| formula | symmetry | system | method | remark | result |
|---|---|---|---|---|---|
| rhombohedral Li6BiP | R-3m, rhombohedral | - | r2SCAN shifted to the HSE06 gap with spin–orbit coupling | - | computed onset energy in excess of the band gap Eg 1.64 eV; photon energy at which the direct absorption coefficient reaches 10 μm⁻¹ 2.73 eV; linear absorption coefficient (direct transitions, 589 nm) 0.92 per μm; ideal solar cell efficiency for a 0.5 μm thick absorber with direct absorption only 2.6 % |
| cubic Pd2Sc2O7 | Fd-3m, cubic | - | DFT-r2SCAN | - | maximum phonon wavenumber 746 cm-1; average phonon frequency 398 cm-1; ΘD from the first moment of the phonon DOS 764 K; largest gap in the vibrational density of states (VDOS) 50 cm-1; zero-point vibrational energy 74.1 meV per atom; constant-volume specific heat (Cv, 298 K) 0.482 J/(g K) |
| In6WO12 | R-3 | (21-31) surface | DFT-PBEsol | perhaps lowered by a distortion | specific surface energy 0.9 J m-2 |
| amorphous (In2O3)0.667(HfO2)0.333 | - | - | r2SCAN+rVV10 | a learned potential made the glass | volumetric mass density 7.37 g/cm3 |